{"compound": "hexagonal triniobium aluminide (Nb₃Al)", "space_group": "P6₃/mmc", "method": "DFT-r2SCAN", "spin polarization P of the electric current (P < 0 for minority spin) [%]": 0.00, "smallest unscreened plasma frequency for any polarisation direction [eV]": 2.99, "intraband plasma frequency maximised over crystal directions [eV]": 5.25, "ρ_0λ [10⁻¹⁶ Ω m²]": 10.5, "ρ × λ (best axis) [10⁻¹⁶ Ω m²]": 5.7, "ρλ figure of merit along the least favorable axis [10⁻¹⁶ Ω m²]": 17.7}